{"compound": "Al1 N2 Sc4 Sn1", "space_group": "P-6m2, hexagonal", "method": "r2SCAN", "computed bandgap energy [eV]": 0.0}
{"compound": "Sc6AsTe3S2", "space_group": "C2/m", "method": "r2SCAN", "computed bandgap energy [eV]": 0.0}
{"compound": "GaP", "space_group": "R-3m", "system": "+4.5% shear strain between [11-20] and [1-100]", "method": "PBE0@PBE", "computed bandgap energy [eV]": 1.8, "experiment": "unstrained GaP (sphalerite, F-43m): band gap = 2.24 eV (298 K)"}
{"compound": "Ag1 Pd1 Sc2", "space_group": "P4/mmm, tetragonal", "method": "vdW-DF-cx", "computed bandgap energy [eV]": 0.0}
{"compound": "Li2MoF6", "space_group": "P312", "system": "-0.5% biaxial strain in the (0001) plane", "method": "WC", "computed bandgap energy [eV]": 0.0}
{"compound": "Rh1 Si2 Zn1", "space_group": "Pmmn, orthorhombic", "method": "HSE06", "computed bandgap energy [eV]": 0.0}
{"compound": "Li1 Rb1 Se1", "space_group": "P4/nmm, tetragonal", "method": "GW (G0W0 from PBE)", "computed bandgap energy [eV]": 4.0}
{"compound": "DyMnGe", "space_group": "Pnma", "method": "r2SCAN", "remark": "4f levels left out", "computed bandgap energy [eV]": 0.0}
{"compound": "Ag4 Ca1 Pd2", "space_group": "I4/mmm, tetragonal", "method": "r2SCAN", "computed bandgap energy [eV]": 0.0}
{"compound": "Cu1 F4 Na2", "space_group": "P2₁/c, monoclinic", "method": "HSE06", "computed bandgap energy [eV]": 5.0}
{"compound": "Cu1 Li1 O6 P2", "space_group": "C2/c, monoclinic", "method": "HSE06", "computed bandgap energy [eV]": 3.9}
{"compound": "spinel cobalt(II,III) oxide", "method": "GW (G0W0 from r2SCAN)", "computed bandgap energy [eV]": 1.9}